Simulation summary

[DFT-PBEsol] Au5Zn2Al2(001) slab [C2/m, #12], 15.5 Å thick: density of states within about 0.2 eV of the Fermi energy = 0.250 states/eV per atom
[DFT-r2SCAN] LaMnSbO6 [P312, #149]: formation energy = -2.43 eV/atom
[DFT-r2SCAN] Y3Ge7(110) slab [Cmmm, #65], Ge-terminated, with Y, Ge, Y, Ge and Y beneath and, on the other side, Ge-terminated, with Ge and Ge beneath: surface energy γ̄ (mean of top and bottom surfaces) = 0.90 J m-2, average of the principal surface stresses (mean of both faces, tension positive) = 1.7 N/m
[r2SCAN+rVV10] Sc2Au3P4 [P4/mmm, #123]: ρ = 7.79 g/cm³, E_hull (compound itself excluded from the hull) = 284 meV per atom, cohesive energy (E_coh) = 4.31 eV/atom, total density of states (TDOS) at EF = 0.26 per eV per atom